[DFT (r2SCAN)] AgCu2Ga2Sc [P-3m1, no. 164]: reflectance (450 nm) = 49 %, reflectance (550 nm) = 55 %, reflectance (633 nm) = 62 %, reflectance (650 nm) = 65 %